Simulation summary

With r2SCAN, we obtain for Sc₂ZrGa (P4/mmm, #123) a hull distance of 89 meV per atom, a cohesive energy (E_coh) of 4.47 eV atom⁻¹, a DOS at EF of 0.78 per eV per atom, a bare electronic specific heat coefficient γ of 7.36 mJ/(mol K²) and a density ρ of 4.97 g/cm³.

Calculations on Y₅Si₃ (I4/mcm, #140) with r2SCAN yield a hull distance of 73 meV per atom, a cohesive energy (E_coh) of 5.04 eV atom⁻¹, a DOS at EF of 0.64 per eV per atom, a bare electronic specific heat coefficient γ of 12.00 mJ/(mol K²) and a density ρ of 4.52 g/cm³. When Y5Si3 (Mn5Si3 type, P63/mcm) is measured, the density is 4.46 g/cm³. When Y5Si3 (P63/mcm) is measured, the Sommerfeld coefficient is 22.16 mJ/(mol K²) (low-temperature specific heat).

With r2SCAN, we obtain for ScPd2Si2 (P4/nmm) a hull distance of 66 meV per atom, a cohesive energy (E_coh) of 5.09 eV atom⁻¹, a DOS at EF of 0.51 per eV per atom, a bare electronic specific heat coefficient γ of 6.00 mJ/(mol K²) and a density ρ of 6.47 g/cm³.

With r2SCAN, we obtain for HfRh₂P₂ (P3̄m1, #164) a hull distance of 50 meV per atom, a cohesive energy (E_coh) of 5.86 eV atom⁻¹, a DOS at EF of 0.40 per eV per atom, a bare electronic specific heat coefficient γ of 4.65 mJ/(mol K²), a density ρ of 9.55 g/cm³ and a formation enthalpy with spin-orbit coupling of -1.053 eV atom⁻¹.

With r2SCAN, we obtain for Nb₃WRe (Cmcm, #63) a hull distance of 4 meV per atom, a cohesive energy (E_coh) of 7.16 eV atom⁻¹, a DOS at EF of 0.53 per eV per atom, a bare electronic specific heat coefficient γ of 6.20 mJ/(mol K²), a density ρ of 12.84 g/cm³ and a formation enthalpy with spin-orbit coupling of -0.180 eV atom⁻¹.

With r2SCAN, we obtain for Zr₂V₄Sn₃C₃ (C2/c, #15) a hull distance of 72 meV per atom, a cohesive energy (E_coh) of 5.74 eV atom⁻¹, a DOS at EF of 0.56 per eV per atom, a bare electronic specific heat coefficient γ of 15.7 mJ/(mol K²), a density ρ of 7.16 g/cm³ and a formation enthalpy with spin-orbit coupling of -0.516 eV atom⁻¹.

Calculations on YMg3Cu (I4mm) with r2SCAN yield a hull distance of 101 meV per atom, a cohesive energy (E_coh) of 2.68 eV atom⁻¹, a DOS at EF of 0.61 per eV per atom, a bare electronic specific heat coefficient γ of 7.25 mJ/(mol K²) and a density ρ of 3.31 g/cm³.

With r2SCAN, we obtain for ZrTi5Co4 (P4/mmm) a hull distance of 28 meV per atom, a cohesive energy (E_coh) of 5.10 eV atom⁻¹, a DOS at EF of 0.69 per eV per atom, a bare electronic specific heat coefficient γ of 16.3 mJ/(mol K²) and a density ρ of 6.43 g/cm³.

With r2SCAN, we obtain for La₂Ni₄InAs₃ (P4̄m2, #115) a hull distance of 77 meV per atom, a cohesive energy (E_coh) of 4.55 eV atom⁻¹, a DOS at EF of 0.50 per eV per atom, a bare electronic specific heat coefficient γ of 11.7 mJ/(mol K²) and a density ρ of 8.00 g/cm³.

With r2SCAN, we obtain for TiCoRuGa (F4̄3m, #216) a hull distance of 0.0 meV per atom, a cohesive energy (E_coh) of 5.24 eV atom⁻¹, a DOS at EF of 0.06 per eV per atom, a bare electronic specific heat coefficient γ of 0.60 mJ/(mol K²) and a density ρ of 8.88 g/cm³.

With r2SCAN+rVV10, we obtain for La₆Sb₃As₂Te (C2/m, #12) a hull distance of 20 meV per atom, a cohesive energy (E_coh) of 5.23 eV atom⁻¹, a DOS at EF of 0.22 per eV per atom, a bare electronic specific heat coefficient γ of 6.2 mJ/(mol K²), a density ρ of 6.24 g/cm³ and a formation enthalpy with spin-orbit coupling of -1.696 eV atom⁻¹.

With r2SCAN, we obtain for Rh2PtZn3 (P4/mmm) a hull distance of 19 meV per atom, a cohesive energy (E_coh) of 4.01 eV atom⁻¹, a DOS at EF of 0.33 per eV per atom, a bare electronic specific heat coefficient γ of 4.74 mJ/(mol K²), a density ρ of 12.22 g/cm³ and a formation enthalpy with spin-orbit coupling of -0.504 eV atom⁻¹.

Calculations on CaNiAs (P-6m2) with r2SCAN yield a hull distance of 0.0 meV per atom, a cohesive energy (E_coh) of 4.11 eV atom⁻¹, a DOS at EF of 0.56 per eV per atom, a bare electronic specific heat coefficient γ of 3.93 mJ/(mol K²) and a density ρ of 4.98 g/cm³.

Calculations on BaRu2Si2 (I4/mmm) with r2SCAN yield a hull distance of 33 meV per atom, a cohesive energy (E_coh) of 5.48 eV atom⁻¹, a DOS at EF of 0.33 per eV per atom, a bare electronic specific heat coefficient γ of 3.85 mJ/(mol K²) and a density ρ of 6.35 g/cm³.

Calculations on MgPt₆Bi (P4/mmm, #123) with r2SCAN yield a hull distance of 43 meV per atom, a cohesive energy (E_coh) of 5.12 eV atom⁻¹, a DOS at EF of 0.52 per eV per atom, a bare electronic specific heat coefficient γ of 9.76 mJ/(mol K²), a density ρ of 17.84 g/cm³ and a formation enthalpy with spin-orbit coupling of -0.287 eV atom⁻¹.

With r2SCAN, we obtain for Sc₄Co₂CuZn (R3̄m, #166) a hull distance of 46 meV per atom, a cohesive energy (E_coh) of 4.16 eV atom⁻¹, a DOS at EF of 0.62 per eV per atom, a bare electronic specific heat coefficient γ of 11.68 mJ/(mol K²) and a density ρ of 5.31 g/cm³.

With r2SCAN, we obtain for Ba₃Au₂Zn₂ (Immm, #71) a hull distance of 16 meV per atom, a cohesive energy (E_coh) of 2.81 eV atom⁻¹, a DOS at EF of 0.67 per eV per atom, a bare electronic specific heat coefficient γ of 11.13 mJ/(mol K²), a density ρ of 7.04 g/cm³ and a formation enthalpy with spin-orbit coupling of -0.540 eV atom⁻¹.

With r2SCAN+rVV10, we obtain for CsPdSe (C2/m) a hull distance of 56 meV per atom, a cohesive energy (E_coh) of 3.48 eV atom⁻¹, a DOS at EF of 0.24 per eV per atom, a bare electronic specific heat coefficient γ of 1.71 mJ/(mol K²) and a density ρ of 5.65 g/cm³.

Calculations on SrAuSn (C2/m, #12) with r2SCAN yield a hull distance of 66 meV per atom, a cohesive energy (E_coh) of 3.57 eV atom⁻¹, a DOS at EF of 0.39 per eV per atom, a bare electronic specific heat coefficient γ of 2.76 mJ/(mol K²), a density ρ of 8.39 g/cm³ and a formation enthalpy with spin-orbit coupling of -0.758 eV atom⁻¹.

With r2SCAN, we obtain for Sc₄Pb₂N (I4/mmm, #139) a hull distance of 0.0 meV per atom, a cohesive energy (E_coh) of 4.84 eV atom⁻¹, a DOS at EF of 0.65 per eV per atom, a bare electronic specific heat coefficient γ of 10.78 mJ/(mol K²), a density ρ of 6.90 g/cm³ and a formation enthalpy with spin-orbit coupling of -1.067 eV atom⁻¹.

With r2SCAN, we obtain for Mg4RhIrGe2 (P-6m2) a hull distance of 1 meV per atom, a cohesive energy (E_coh) of 3.92 eV atom⁻¹, a DOS at EF of 0.25 per eV per atom, a bare electronic specific heat coefficient γ of 4.64 mJ/(mol K²), a density ρ of 6.45 g/cm³ and a formation enthalpy with spin-orbit coupling of -0.516 eV atom⁻¹.

Calculations on La₂Pt₁₅Ag₂ (R3̄m, #166) with r2SCAN yield a hull distance of 24 meV per atom, a cohesive energy (E_coh) of 5.72 eV atom⁻¹, a DOS at EF of 0.69 per eV per atom, a bare electronic specific heat coefficient γ of 31.0 mJ/(mol K²), a density ρ of 16.93 g/cm³ and a formation enthalpy with spin-orbit coupling of -0.497 eV atom⁻¹.

Calculations on Sr₁₁CaSb₉ (Iba2, #45) with r2SCAN+rVV10 yield a hull distance of 13 meV per atom, a cohesive energy (E_coh) of 3.57 eV atom⁻¹, a DOS at EF of 0.35 per eV per atom, a bare electronic specific heat coefficient γ of 17.0 mJ/(mol K²), a density ρ of 4.77 g/cm³ and a formation enthalpy with spin-orbit coupling of -1.246 eV atom⁻¹.

With r2SCAN, we obtain for Sc₃CSb (Cmcm, #63) a hull distance of 35 meV per atom, a cohesive energy (E_coh) of 5.31 eV atom⁻¹, a DOS at EF of 0.66 per eV per atom, a bare electronic specific heat coefficient γ of 7.80 mJ/(mol K²), a density ρ of 4.69 g/cm³ and a formation enthalpy with spin-orbit coupling of -0.860 eV atom⁻¹.

Calculations on Sr3Zn4Ga4 (Immm) with r2SCAN yield a hull distance of 29 meV per atom, a cohesive energy (E_coh) of 2.47 eV atom⁻¹, a DOS at EF of 0.45 per eV per atom, a bare electronic specific heat coefficient γ of 11.8 mJ/(mol K²) and a density ρ of 5.31 g/cm³.

Calculations on Sr₃Pt₃Bi₄ (I4̄3d, #220) with r2SCAN+rVV10 yield a hull distance of 79 meV per atom, a cohesive energy (E_coh) of 4.16 eV atom⁻¹, a DOS at EF of 0.69 per eV per atom, a bare electronic specific heat coefficient γ of 16.2 mJ/(mol K²), a density ρ of 10.24 g/cm³ and a formation enthalpy with spin-orbit coupling of -0.683 eV atom⁻¹.

With r2SCAN, we obtain for LaPt₂SnSi (P4/nmm, #129) a hull distance of 0.0 meV per atom, a cohesive energy (E_coh) of 5.74 eV atom⁻¹, a DOS at EF of 0.54 per eV per atom, a bare electronic specific heat coefficient γ of 6.35 mJ/(mol K²), a density ρ of 11.05 g/cm³ and a formation enthalpy with spin-orbit coupling of -1.075 eV atom⁻¹.

Calculations on Ti₃IrN (Pm3̄m, #221) with r2SCAN yield a hull distance of 91 meV per atom, a cohesive energy (E_coh) of 6.41 eV atom⁻¹, a DOS at EF of 0.59 per eV per atom, a bare electronic specific heat coefficient γ of 7.00 mJ/(mol K²), a density ρ of 8.64 g/cm³ and a formation enthalpy with spin-orbit coupling of -1.224 eV atom⁻¹.

Calculations on Sc₁₂Co₆Sn (Im3̄, #204) with r2SCAN yield a hull distance of 37 meV per atom, a cohesive energy (E_coh) of 4.47 eV atom⁻¹, a DOS at EF of 0.41 per eV per atom, a bare electronic specific heat coefficient γ of 18.2 mJ/(mol K²), a density ρ of 4.64 g/cm³ and a formation enthalpy with spin-orbit coupling of -0.262 eV atom⁻¹.

With r2SCAN, we obtain for Zn₄In₂Ga₅ (C2/m, #12) a hull distance of 62 meV per atom, a cohesive energy (E_coh) of 2.20 eV atom⁻¹, a DOS at EF of 0.35 per eV per atom, a bare electronic specific heat coefficient γ of 9.0 mJ/(mol K²) and a density ρ of 6.68 g/cm³.

With r2SCAN+rVV10, we obtain for EuPtBr₆ (C2/c, #15) a hull distance of 0.0 meV per atom, a cohesive energy (E_coh) of 3.29 eV atom⁻¹, a DOS at EF of 0.59 per eV per atom, a bare electronic specific heat coefficient γ of 11.04 mJ/(mol K²), a density ρ of 6.02 g/cm³ and a formation enthalpy with spin-orbit coupling of -1.108 eV atom⁻¹.

With r2SCAN, we obtain for MgMnCr₂Se₆ (R3, #146) a hull distance of 88 meV per atom, a cohesive energy (E_coh) of 3.55 eV atom⁻¹, a DOS at EF of 0.03 per eV per atom, a bare electronic specific heat coefficient γ of 0.8 mJ/(mol K²) and a density ρ of 5.28 g/cm³.